1. rhombohedral yttrium oxide fluoride (R-3m), at 5 GPa: SevenNet-0 (machine-learned potential) wavenumber of the lowest-lying optical phonon at the Brillouin zone centre (negative if imaginary) 132.9 cm⁻¹
2. CaF2-type cobalt disilicide, -1% uniaxial strain along [110]: PET-MAD-S 1.6 (machine-learned potential) wavenumber of the lowest-lying optical phonon at the Brillouin zone centre (negative if imaginary) 298.1 cm⁻¹
3. B2 MgAg (Pm-3m), +1.5% biaxial strain in the (001) plane: DFT-PBEsol (remark: doubtful: the k-mesh, or the interpolation on it, may be too coarse) wavenumber of the lowest-lying optical phonon at the Brillouin zone centre (negative if imaginary) 202.0 cm⁻¹, basal-plane ρ_e-ph at 300 K 3.916 μΩ·cm, c-axis electron-phonon resistivity at 300 K 3.890 μΩ·cm, λ 0.238, electron mean free path at 300 K 24.75 nm [measured: unstrained MgAg (Pm-3m): resistivity 4.873 μΩ cm]
4. CsK₂P (Fm-3m): AM05 wavenumber of the lowest-lying optical phonon at the Brillouin zone centre (negative if imaginary) 67.34 cm⁻¹
5. tetragonal silver monoiodide (P4/nmm), -1.5% biaxial strain in the (001) plane: PBE+D3 wavenumber of the lowest-lying optical phonon at the Brillouin zone centre (negative if imaginary) 22.61 cm⁻¹
6. Ti₂RuCu (P4/mmm): SevenNet-l3i5 (machine-learned potential) wavenumber of the lowest-lying optical phonon at the Brillouin zone centre (negative if imaginary) 125.4 cm⁻¹
7. HfMoN₂ (P-6m2): DFT-PBEsol wavenumber of the lowest-lying optical phonon at the Brillouin zone centre (negative if imaginary) 96.78 cm⁻¹
8. PtNiAl₃ (P3m1): PET-OMat-S (machine-learned potential) wavenumber of the lowest-lying optical phonon at the Brillouin zone centre (negative if imaginary) 142.1 cm⁻¹
9. LiNiBC (P4/nmm): DFT-PBEsol wavenumber of the lowest-lying optical phonon at the Brillouin zone centre (negative if imaginary) -75.50 cm⁻¹
10. PtTe (P-6m2): DFT-PBE wavenumber of the lowest-lying optical phonon at the Brillouin zone centre (negative if imaginary) 60.75 cm⁻¹
11. Ga₂AlPSb₂ (I-4m2): PET-OMat-S (machine-learned potential) wavenumber of the lowest-lying optical phonon at the Brillouin zone centre (negative if imaginary) 58.23 cm⁻¹, mean κ_lat (T = 300 K) 16.87 W m-1 K-1, lattice thermal conductivity perpendicular to the c axis at 300 K 18.74 W m-1 K-1, Tr(κ_L)/3 at 300 K with zero isotopic mass variance 17.20 W m-1 K-1
12. NaO₃Br (R3m): SevenNet-0 (machine-learned potential) wavenumber of the lowest-lying optical phonon at the Brillouin zone centre (negative if imaginary) -54.07 cm⁻¹
13. MoAl₂ (P6/mmm): PET-OMat-S (machine-learned potential) wavenumber of the lowest-lying optical phonon at the Brillouin zone centre (negative if imaginary) -80.24 cm⁻¹
14. HfZr₃N₄ (P-6m2): PET-MAD-S 1.6 (machine-learned potential) wavenumber of the lowest-lying optical phonon at the Brillouin zone centre (negative if imaginary) 102.2 cm⁻¹
15. PtCu₂ (I4/mmm): DFT-PBE wavenumber of the lowest-lying optical phonon at the Brillouin zone centre (negative if imaginary) 136.3 cm⁻¹
16. Nb₄Al₂CN (P-3m1): DFT-PBEsol wavenumber of the lowest-lying optical phonon at the Brillouin zone centre (negative if imaginary) 84.02 cm⁻¹, basal-plane ρ_e-ph at 300 K 21.32 μΩ·cm, c-axis electron-phonon resistivity at 300 K 128.9 μΩ·cm, λ 0.589, electron mean free path at 300 K 6.295 nm
17. cassiterite (tin(IV) oxide), -0.5% uniaxial strain along [001]: rigid-ion Morse (force field) wavenumber of the lowest-lying optical phonon at the Brillouin zone centre (negative if imaginary) 171.0 cm⁻¹
18. HfTaC2 (P4/mmm): DFT-PBEsol wavenumber of the lowest-lying optical phonon at the Brillouin zone centre (negative if imaginary) 163.5 cm⁻¹, basal-plane ρ_e-ph at 300 K 16.60 μΩ·cm, c-axis electron-phonon resistivity at 300 K 12.52 μΩ·cm, λ 0.553, electron mean free path at 300 K 6.998 nm
19. Bi2Te2Se (R-3m): GFN1-xTB (tight binding) wavenumber of the lowest-lying optical phonon at the Brillouin zone centre (negative if imaginary) 41.78 cm⁻¹
20. TaNbN₂ (P-3m1): DFT-PBEsol wavenumber of the lowest-lying optical phonon at the Brillouin zone centre (negative if imaginary) 104.4 cm⁻¹, basal-plane ρ_e-ph at 300 K 19.94 μΩ·cm, c-axis electron-phonon resistivity at 300 K 16.62 μΩ·cm, λ 0.191, electron mean free path at 300 K 13.93 nm
21. AgAuSn (R3m): DFT-PBEsol wavenumber of the lowest-lying optical phonon at the Brillouin zone centre (negative if imaginary) 60.03 cm⁻¹
22. HfTiSi (F-43m): DFT-PBEsol wavenumber of the lowest-lying optical phonon at the Brillouin zone centre (negative if imaginary) 141.9 cm⁻¹
23. 6H-SiC (P63mc), +0.8% uniaxial strain along [0001]: DFT-PBEsol wavenumber of the lowest-lying optical phonon at the Brillouin zone centre (negative if imaginary) 139.3 cm⁻¹, mean κ_lat (T = 300 K) 343.7 W m-1 K-1, lattice thermal conductivity perpendicular to the c axis at 300 K 390.9 W m-1 K-1, lattice thermal conductivity in the c direction at 300 K 249.3 W m-1 K-1, Tr(κ_L)/3 at 300 K with zero isotopic mass variance 387.4 W m-1 K-1 [measured: SiC (6H, P63mc): thermal conductivity 4.9 W/(cm K) (293 K, doping 1e17 cm-3), thermal conductivity 4.9 W/(cm K) (single crystal, in the basal plane, 300 K, n-type, N impurity 1e17 per cm3, longitudinal heat flow); unstrained SiC (6H, P63mc): thermal conductivity 273 W/(m K) (single crystal, along c, 300 K, semi-insulating)]
24. AuZnAl (F-43m): DFT-PBE wavenumber of the lowest-lying optical phonon at the Brillouin zone centre (negative if imaginary) 150.2 cm⁻¹